Calculated properties

With r²SCAN, we obtain for Ba2In3Al4Sn [P-4m2] a shear modulus of elasticity of 27.7 GPa, a modulus of elasticity in tension of 69.7 GPa, a Poisson coefficient of 0.26, a calculated density of 5.22 g/cc, a bulk modulus B of 47.5 GPa and a universal anisotropy index A^U of 0.55.

Calculations on PtSiSb [P21/c] with r²SCAN yield a shear modulus of elasticity of 81.4 GPa, a modulus of elasticity in tension of 203 GPa, a Poisson coefficient of 0.25, a calculated density of 9.68 g/cc, a bulk modulus B of 133 GPa and a universal anisotropy index A^U of 0.69.

With r²SCAN+rVV10, we obtain for C14H15N3O [P21] a shear modulus of elasticity of 5.3 GPa, a modulus of elasticity in tension of 14.1 GPa, a Poisson coefficient of 0.32, a calculated density of 1.38 g/cc, a bulk modulus B of 12.7 GPa and a universal anisotropy index A^U of 2.1.

With r²SCAN, we obtain for Mg9InAl2 [P4/mmm] a shear modulus of elasticity of 26.5 GPa, a modulus of elasticity in tension of 66.9 GPa, a Poisson coefficient of 0.26, a calculated density of 2.53 g/cc, a bulk modulus B of 47.1 GPa and a universal anisotropy index A^U of 0.09.

With r²SCAN, we obtain for TaV4Fe5 [P4/mmm] a shear modulus of elasticity of 85.5 GPa, a modulus of elasticity in tension of 210 GPa, a Poisson coefficient of 0.23, a calculated density of 8.48 g/cc, a bulk modulus B of 127 GPa and a universal anisotropy index A^U of 0.03.

With r²SCAN, we obtain for Sr3InN3 [P63/m] a shear modulus of elasticity of 42.1 GPa, a modulus of elasticity in tension of 105 GPa, a Poisson coefficient of 0.24, a calculated density of 4.87 g/cc, a bulk modulus B of 67.7 GPa and a universal anisotropy index A^U of 0.01.

With r²SCAN+U, we obtain for CuMnGaO4 [P4122] a shear modulus of elasticity of 65.6 GPa, a modulus of elasticity in tension of 175 GPa, a Poisson coefficient of 0.34, a calculated density of 5.81 g/cc, a bulk modulus B of 178 GPa and a universal anisotropy index A^U of 0.41.

With r²SCAN+rVV10, we obtain for CuAu-type NaBi a shear modulus of elasticity of 17 GPa and a modulus of elasticity in tension of 43 GPa.